DFT results

| Compound | Symmetry | System | Theory | Result |
|---|---|---|---|---|
| BaMnS2 | No. 62 | - | DFT (r2SCAN) | E_f -1.81 eV per atom |
| CoNi3Al2 | No. 47 | parallel spins | AM05 | V/N 11.3 A^3/atom |
| CsLu5Se8 | C2/m | - | r2SCAN+rVV10 | ΔE_hull 4 meV atom⁻¹; cohesive energy (E_coh) 5.31 eV per atom; D_calc 6.89 g cm⁻³ |
| KPuIrO6 | Imma | - | r2SCAN+U | nearest-neighbour Ir–O distance 1.89 Å; nearest-neighbour Pu–O distance 2.06 Å; nearest-neighbour K–O distance 2.86 Å |